Calculated properties

[r2SCAN] kesterite-type Ag2GeSe4Zn: magnetic moment = 0.00 μB/formula unit
[r2SCAN+rVV10] WSCl4 (I4): magnetic moment = 0.00 μB/formula unit
[r2SCAN] tetragonal CoFeNi2 (No. 139): magnetic moment = 5.92 μB/formula unit
[PBE] hexagonal AlCo3Hf2 (No. 194): magnetic moment = 0.00 μB/formula unit
[r2SCAN+rVV10] monoclinic BaC2O2N4·3H2O (No. 14): magnetic moment = 0.00 μB/formula unit
[r2SCAN+SOC] tetragonal Pd8TiV (No. 83) (remark: another spin order may be lower): magnetic moment = 2.46 μB/formula unit
[r2SCAN+rVV10] monoclinic Br6KNb (No. 8): magnetic moment = 0.00 μB/formula unit
[r2SCAN] TiP-type AsHf (No. 194): magnetic moment = 0.00 μB/formula unit
[r2SCAN+rVV10] monoclinic Br4I2PaTl2 (No. 12): magnetic moment = 1.00 μB/formula unit
[optB86b-vdW] monoclinic Be2Cl6Pd (No. 12): magnetic moment = 0.00 μB/formula unit
[HSE06] orthorhombic La4PtTe3 (No. 65): magnetic moment = 0.00 μB/formula unit
[r2SCAN] MnRhAu2 (I-4m2): magnetic moment = 0.00 μB/formula unit
[AM05] orthorhombic AlNi5 (No. 65): magnetic moment = 1.25 μB/formula unit
[r2SCAN] cubic O3RaZr (No. 221): magnetic moment = 0.00 μB/formula unit
[r2SCAN+rVV10] TlInCl2 (P-1): magnetic moment = 0.00 μB/formula unit
[r2SCAN+rVV10] monoclinic Cs2Cu2NpTe4 (No. 12): magnetic moment = 0.00 μB/formula unit